NbCoNiAl [P-43m] by WC (remark: doubtful: it includes the strain energy of another functional's geometry) => energy relative to the F-43m order -15.70 meV/atom